First-principles data

r²SCAN+rVV10 predicts that barium palladium antimonide (BaPd$_{2}$Sb$_{2}$) in I4/mmm, No. 139 has a free-carrier plasma energy without interband screening of 4.95 eV, an unscreened plasma energy (minimum over polarisation directions) of 4.53 eV, a lowest plasmon energy ħω_pl of 11.50 eV, a negative of the ratio of the real to the imaginary part of the permittivity at 633 nm of 0.02, a percentage of solar radiation absorbed by an opaque slab of 48 % and a daylight transmittance of a 10 nm film of 37 %.
DFT-r2SCAN gives intermetallic La$_{2}$Ni$_{3}$GaSn$_{4}$ in P$\bar{4}$m2, No. 115 an average atomic basin volume of lanthanum from Bader analysis of 22.9 Å³, an average atomic basin volume of nickel from Bader analysis of 17.1 Å³, an average atomic basin volume of gallium from Bader analysis of 18.9 Å³ and an average atomic basin volume of tin from Bader analysis of 23.5 Å³.
DFT-r2SCAN gives intermetallic ScMg$_{2}$Au in F$\bar{4}$3m, No. 216 a DOS(E$_{F}$) (with SOC) of 0.49 per eV per atom.
r²SCAN with HSE06 band edges gives crystalline Ti$_{3}$NbN$_{4}$/HfO$_{2}$ (remark: a learned potential made the glass; doubtful) a Schottky barrier height for holes of 4.352 eV.
r²SCAN+rVV10 with HSE06 band edges predicts that a vacant Cu site in C$_{10}$H$_{14}$Cu$_{2}$I$_{2}$N$_{4}$Se$_{2}$ in P2$_{1}$/c, No. 14 (in equilibrium with the phases into which the crystal would decompose) (remark: further charges may be stable) has a formation energy in the -1 charge state with the Fermi level at the valence band maximum of 1.01 eV.
DFT-r2SCAN gives a neutral vacant Na site in NaNd(SO$_{4}$)$_{2}$ in P$\bar{1}$, No. 2 (Na-rich) a defect formation energy without geometry optimisation of 6.13 eV and a change in net magnetisation with 4f moments omitted of 1 Bohr magnetons.
DFT-r2SCAN predicts that ordered Sr$_{0.05}$Ca$_{0.95}$ in P4/mmm, No. 123 has a Sr 4d projected DOS at the Fermi level (states/eV per Sr atom) of 1.30 and a Ca 3d projected DOS at the Fermi level (states/eV per Ca atom) of 0.87.
DFT-r2SCAN gives alpha-TeO$_{2}$ a stabilization energy due to electron self-trapping of 0.48 eV and a separation between the self-trapped electron level and the bottom of the conduction band of 2.58 eV.
r²SCAN with spin–orbit coupling predicts that Cs2RbTlBi2 in Ibam has a valence-band spin-splitting energy of 0.00 meV, a k-linear spin-splitting coefficient of the valence band of 0.00 eV Å, an energy separation of the spin-split conduction bands of 0.00 meV and a spin-splitting parameter α of the conduction band of 0.00 eV Å.
r²SCAN with spin–orbit coupling gives AgBi$_{2}$Se$_{3}$Cl in P2$_{1}$/m, No. 11 (remark: The undoped crystal's own electrons and holes change the coefficient by 10 μV/K or more up to 10¹⁸ per cm³ at 600 K and up to 10¹⁹ at 900 K, and the second set's often at heavier doping and lower temperature too. Those values hang on the gap, and on giving electrons and holes the same relaxation time. r2SCAN usually makes a gap too narrow. HSE06 gives these bands a gap of 0.81 eV) an intrinsic electrical conductivity divided by the relaxation time at 300 K of 0.00012 ×10¹⁸ per Ω m s, an intrinsic electrical conductivity divided by the relaxation time at 600 K of 0.059 ×10¹⁸ per Ω m s and an intrinsic electrical conductivity divided by the relaxation time at 900 K of 0.60 ×10¹⁸ per Ω m s.
r²SCAN with spin–orbit coupling gives p-type carriers in Cs$_{2}$S$_{2}$O$_{8}$ in P2$_{1}$/c, No. 14 (remark: The holes are so heavy that they may hop rather than move in bands, which the calculation assumes) a S (300 K, doping 1e+18 cm⁻³) of 802 μV/K, a S (300 K, doping 1e+19 cm⁻³) of 603 μV/K, a S (300 K, doping 1e+20 cm⁻³) of 404 μV/K and a S (300 K, doping 1e+21 cm⁻³) of 201 μV/K.
DFT-r2SCAN predicts that In on Si's site next to interstitial F in diamond cubic Si in Fd-3m has a binding energy of the complex ($\mathrm{In_{Si}}$ (q = -1) + $\mathrm{F_{i}}$ (q = +1) → ($\mathrm{In_{Si}}$-$\mathrm{F_{i}}$) (q = 0), positive = bound) of 0.83 eV.
SevenNet-l3i5 (machine-learned potential) gives LaY2Cu in P4mm a frequency of the lowest Γ-point optical mode (negative values denote imaginary frequencies) of 47.01 cm⁻¹.
DFT-r2SCAN gives Pd2AuBi2 in P4/mbm a mean net atomic charge of Pd from Bader analysis of -0.35 e, a mean net atomic charge of Au from Bader analysis of -0.38 e and a mean net atomic charge of Bi from Bader analysis of 0.54 e.
DFT-r2SCAN predicts that intermetallic CoCu$_{3}$Al$_{2}$ in P4mm, No. 99 has a mean density of states in a window of roughly ±0.2 eV centred on E$_{F}$ of 0.352 states/eV per atom.
DFT (LDA) predicts that the (110) surface of NiAlS2 in I-42d (5.5 Å film) has a work function of 5.39 eV.